Simulation summary

Q: What does r2SCAN+rVV10 give for TiF₄ (C2/c) (at 300 K)?
A: The lattice thermal conductivity along the a axis within a single 100 nm grain is 1.3 W m-1 K-1, the b-axis lattice thermal conductivity of a single 100 nm grain is 1.0 W m-1 K-1 and the κL ∥ c (within one 100 nm grain) is 2.3 W m-1 K-1.